PtBi2O6 (P312) / r2SCAN+rVV10 / unit-cell volume (Z = 1): 124.2 Å³ / volume per atom: 13.80 Å³
AlGaNP (P3m1) / r2SCAN+D3(BJ)-ATM / unit-cell volume (Z = 1): 61.41 Å³
ZrAuIn (P-62m) / GGA-PBEsol / unit-cell volume (9 atoms): 181.6 Å³
AuLa2Te (Cmcm) / r2SCAN+rVV10 / unit-cell volume (16 atoms): 490.9 Å³ / volume per atom: 30.68 Å³
Ti2CdC (R3m) / r²SCAN / unit-cell volume (hexagonal axes, Z = 3): 179.5 Å³ / volume per atom: 14.96 Å³
HgPt4Cd3 (I4/mmm) / r²SCAN / unit-cell volume: 274.4 Å³ / number of formula units Z: 2
PdSe2 (C2/c) / r2SCANh / unit-cell volume: 252.8 Å³ / number of atoms in the cell: 12
TaPtCu2 (Pmmn) / SevenNet-l3i5 (machine-learned potential) / unit-cell volume (8 atoms): 114.5 Å³ / volume per atom: 14.31 Å³